Within HISS, CrCu3Te3Se (R3m) is found to have a magnetic moment of 0.13 μB per atom.
Y9Al3SO2 (P-3m1) was studied in AM05, where its N(E) within ~0.4 eV of EF equals 0.611 states/eV per atom.
Ni5Sn intermetallic (Cmmm) was studied in HISS (remark: doubtful: the cell isn't fully relaxed), where its magnetic moment equals 0.75 μB per atom.
Within DFT (r2SCAN), the strontium zinc palladium oxide Sr3ZnPdO6 (R-3c) is found to have an effective mass of electrons in the (001) plane of 7.5 m₀ and an electron m* (∥ c) of 7.9 m₀.